Calculations on Sc$_{4}$WRu$_{5}$ [P4/mmm] with r2SCAN yield a states at the Fermi level per eV per atom of its element (Sc 3d) of 0.28, a states at the Fermi level per eV per atom of its element (W 5d) of 0.76 and a states at the Fermi level per eV per atom of its element (Ru 4d) of 0.40.

With HSE06, we obtain for an I-on-Te substitution in Cs$_{2}$Te$_{2}$ [Pbam] a transition level above valence band (+1/0) of 0.76 eV, a transition level below conduction band (+1/0) of 1.07 eV, a transition level above valence band (0/-1) of 0.88 eV and a transition level below conduction band (0/-1) of 0.95 eV.

Calculations on n-type carriers in CaZrO$_{3}$ (calcium zirconate) [Cmcm] with r2SCAN + SOC yield a highest power factor over relaxation time (with a coefficient of at least 100 microvolt per K, 300 K) of 4.6 ×10¹⁰ W/(m K² s) and a highest power factor over relaxation time (with a coefficient of at least 100 microvolt per K, 600 K) of 14 ×10¹⁰ W/(m K² s).

Calculations on Ca$_{3}$Ag$_{2}$ [P4/mbm] with r2SCAN yield a resistivity times mean free path along worst axis of 17.5 ×10⁻¹⁶ Ω m².